Computed values

Formula; Space group; Theory; Permittivity at 633 nm (ε1); Permittivity at 633 nm (ε2)
Nb3Ru3Pd2; Pmmm; r²SCAN; -0.42; 38
Sr2Ag3InSb4; P-4m2; r2SCAN+rVV10; 10; 12
Sc4Sn3; I-43d; r²SCAN; 0.20; 20